[r2SCAN] defect stannite zinc gallium selenide, at 300 K: frequency at 50% cumulative lattice thermal conductivity = 43 cm⁻¹, frequency at 90% cumulative lattice thermal conductivity = 87 cm⁻¹
[r2SCAN+rVV10] C2H8I6N4S2 in C2/c: heat of formation = -0.21 eV atom⁻¹